First-principles data

Mg2Sn (111)/Bi2Se3 (0001) junction by r²SCAN+rVV10 with HSE06 band edges -> hole barrier from Mg2Sn into Bi2Se3 1.44 eV, electron barrier from Bi2Se3 into Mg2Sn 1.26 eV
orthorhombic Al7Cu5 (#38) by HSE06 -> V/N 14.1 Å^3/atom
orthorhombic PdNi2As (#63) by r2SCAN -> size of the As NMR quadrupolar coupling CQ 37.8 MHz, As NQR frequency ν_NQR (highest line) 21.1 MHz
orthorhombic MgGe2O5 (#55) by r2SCAN -> directionally averaged hole effective mass (harmonic mean) 2.583 m0
Y6Bi2As3Te (C2/m) by r²SCAN+rVV10 -> plasma energy ħω_p 2.99 eV, root-mean-square Fermi velocity 6.82 ×10⁵ m/s, λ × ρ0 38.1 ×10⁻¹⁶ Ω m², minimum plasma energy ħω_p 2.72 eV, maximum plasma frequency 3.19 eV, ρλ product along the best axis 33.6 ×10⁻¹⁶ Ω m²
fergusonite lutetium tantalate (#15), (001) in-plane biaxial strain of -0.5% by HSE06 -> average electron effective mass 1.43 m0
orthorhombic Ta2Ti4Ge5 (#72) by r2SCAN -> spectral reflectance R(λ) at 450 nm 47 %, spectral reflectance R(λ) at 550 nm 52 %, spectral reflectance R(λ) at 633 nm 52 %, spectral reflectance R(λ) at 650 nm 52 %
monoclinic TmO2H2Cl (#11) by r²SCAN+rVV10 -> E_form -2.40 eV per atom